DFT results

tetragonal molybdenum chromium boride MoCrB2 (space group I-4m2, no. 119) by r2SCAN, from the optical spectrum → Drude plasma frequency 2.35 eV
monoclinic Pb2CdO2I2 (space group C2/m, no. 12) by rev-vdW-DF2 → ρ_calc 7.48 g/cm^3
NiClI (space group R3m), sheet, 2 layers by PET-OMat-S+D3(BJ) (machine-learned potential) → cleavage energy 0.4 J/m2
Li2CaHfO4 (space group I-4m2) by DFT-HSE06 → computed E_g^dir 5.76 eV, computed E_g (with SOC) 5.57 eV
rhombohedral SiO2N (space group R3, no. 146) by DFT-r2SCAN → formation energy per atom -2.3 eV/atom
CsTaB2O6 (space group Cm) by DFT-HSE06 → computed E_g^dir 5.29 eV
tetragonal europium nickel phosphide EuNi2P2 (space group I4/mmm, no. 139) by DFT-PBE → shear modulus μ 74 GPa, Young's modulus of elasticity 182 GPa
monoclinic LiNbB3H (space group Cm, no. 8), spin-restricted by DFT-r2SCAN → shear modulus μ 76 GPa, Young's modulus of elasticity 180 GPa